| composition | Sommerfeld coefficient [mJ/(mol K²)], experimental |
|---|---|
| Ga | 0.6 |
| Co | 4.74 |
| VNi2Al (Fm-3m, Heusler) | 14.168 |
| NiS (P63/mmc, NiAs type, approximate, metallic high-temperature or high-pressure phase) | 6 |